DFT results

We ran r2SCAN with spin–orbit coupling on hole transport in hexagonal titanium diboride (remark: The undoped crystal's own electrons and holes change the coefficient by 10 μV/K or more up to 10²¹ per cm³ at 300 K, up to 10²¹ at 600 K and up to 10²¹ at 900 K, and the second set's often at heavier doping and lower temperature too. Those values, of which some even have their sign reversed, hang on the overlap, and on giving electrons and holes the same relaxation time. r2SCAN can close a real gap) and found that its thermopower S with 1e+18 carriers/cm³ at 600 K is -35 μV K⁻¹, its thermopower S with 1e+19 carriers/cm³ at 600 K is -35 μV K⁻¹, its thermopower S with 1e+20 carriers/cm³ at 600 K is -35 μV K⁻¹ and its thermopower S with 1e+21 carriers/cm³ at 600 K is -35 μV K⁻¹.
When electrons as charge carriers in WZn2MgN4 [I-42m] is calculated with HSE06 with spin–orbit coupling, the thermopower S with 1e+18 carriers/cm³ at 600 K is -568 μV K⁻¹, the thermopower S with 1e+19 carriers/cm³ at 600 K is -371 μV K⁻¹, the thermopower S with 1e+20 carriers/cm³ at 600 K is -191 μV K⁻¹ and the thermopower S with 1e+21 carriers/cm³ at 600 K is -86 μV K⁻¹.